Formula; Space group; Method; Result
AlBP2; P3m1; PBEsol on HSE06 bands + SOC; "μh,ab (300 K) 332.7 cm²/(V s); 300 K hole mobility along the crystallographic c axis 151.2 cm²/(V s); mean μp within the strained plane at T = 300 K 242.0 cm²/(V s); μh (300 K, perpendicular to the strained plane) 332.7 cm²/(V s)"
InN2Sc; #160; PBEsol on HSE06 bands + SOC; "μh,ab (300 K) 35.52 cm²/(V s); 300 K hole mobility along the crystallographic c axis 4.718 cm²/(V s); mean μp within the strained plane at T = 300 K 35.52 cm²/(V s); μh (300 K, perpendicular to the strained plane) 4.718 cm²/(V s)"
MgZnSe2; R-3m; PBEsol on HSE06 bands + SOC; "μh,ab (300 K) 16.67 cm²/(V s); 300 K hole mobility along the crystallographic c axis 6.507 cm²/(V s); hole mobility parallel to the applied stress at 300 K 6.507 cm²/(V s); average hole mobility perpendicular to the stress at 300 K 16.67 cm²/(V s)"
AlInN2; #160; PBEsol on HSE06 bands + SOC; "μh,ab (300 K) 67.16 cm²/(V s); 300 K hole mobility along the crystallographic c axis 13.45 cm²/(V s); mean μp within the strained plane at T = 300 K 67.16 cm²/(V s); μh (300 K, perpendicular to the strained plane) 13.45 cm²/(V s)"